SiGeO4 in F-43m by rigid-ion Morse (force field) => unit cell volume 452.7 Å³, number of formula units Z 4
cubic FePtNi2 in F-43m, no. 216 by SevenNet-0 (machine-learned potential) => volume of the conventional unit cell (16 atoms) 200.7 Å³, volume per atom 12.54 Å³
tetragonal BaNi2As2 in I4/mmm, no. 139 by r2SCAN+rVV10 => unit cell volume 197.6 Å³, number of formula units Z 2
hexagonal Li5NCl2 in P-6m2, no. 187 by DFT (r2SCAN) => unit cell volume (8 atoms) 111.8 Å³, volume per atom 13.97 Å³
tetragonal PaUO4 in I41/amd, no. 141 by r2SCAN+U => unit cell volume (24 atoms) 329.0 Å³
trigonal ordered Ga0.5In0.5As0.375P0.125Sb0.5 in P3m1, no. 156 by DFT (PBE) => cell volume 470.6 Å³, number of atoms in the cell 16
tetragonal CaC2 in P42/mnm, no. 136 by DFT (LDA) => volume of the conventional unit cell (6 atoms) 96.90 Å³
rhombohedral SrAlInSnO6 in R3, no. 146 by r2SCAN+D3(BJ) => conventional cell volume (hexagonal axes) 428.4 Å³, number of formula units Z 3